Within MS2, CsLu7Se11 (Cmce) is found to have a unit-cell volume (152 atoms) of 4274 Å³.
Zr2W2N3 (C2/m) was studied in PET-OMat-S (machine-learned potential), where its unit cell volume equals 175.4 Å³ and its number of formula units Z equals 2.
AgNO3·H2O (C2) was studied in r²SCAN+D4, where its cell volume (Z = 4) equals 346.6 Å³ and its volume per atom equals 10.83 Å³.
Within DFT (PBE), Pt2CoIrSi4 (Pm) is found to have a unit-cell volume of 113.8 Å³, a number of atoms in the cell of 8 and a volume per atom of 14.23 Å³.
Cd2SeTe (R3m) was studied in SevenNet-0 (machine-learned potential), where its unit cell volume (hexagonal axes) equals 397.6 Å³, its number of atoms in the cell equals 12 and its volume per atom equals 33.13 Å³.
Within DFT-LDA, NiAs-type MnSe is found to have a unit cell volume of 69.16 Å³ and a number of formula units Z of 2.
Within r2SCAN meta-GGA, Zr3VGa2C2 (P-3m1) is found to have a unit cell volume (Z = 2) of 251.3 Å³ and a volume per atom of 15.71 Å³.
Hf3Pd3CuAu2In3 (Imm2) was studied in DFT (PBEsol), where its volume of the unit cell (24 atoms) equals 419.9 Å³.
In2PAs (P3m1) was studied in r2SCAN meta-GGA, where its unit cell volume equals 216.7 Å³, its number of formula units Z equals 2 and its volume per atom equals 27.09 Å³.
Sc2RhAl (F-43m) was studied in r2SCAN meta-GGA, where its unit-cell volume (Z = 4) equals 272.8 Å³ and its volume per atom equals 17.05 Å³.
Within CHGNet 0.3.0 (machine-learned potential), SiGe7 (Pmm2) is found to have a cell volume V of 187.5 Å³ and a number of formula units Z of 1.
In4Sn3O12 (P-1) was studied in HSE06 hybrid DFT, where its cell volume equals 460.2 Å³ and its number of atoms in the cell equals 38.
Within PET-MAD-S 1.6+D3(BJ) (machine-learned potential), CsKNa2Mg4Bi4 (I4mm) is found to have a unit cell volume of 788.0 Å³ and a number of formula units Z of 2.
A15 V3Sn (Pm-3n) was studied in r²SCAN+rVV10, where its unit-cell volume equals 125.4 Å³ and its number of atoms in the cell equals 8.
Within PET-OMAD-S (machine-learned potential), WN (Pnma) is found to have a volume of the unit cell (8 atoms) of 80.35 Å³ and a volume per atom of 10.04 Å³.
Na2PtSe2 (Cmc21) was studied in r2SCAN meta-GGA, where its unit cell volume (Z = 4) equals 450.6 Å³.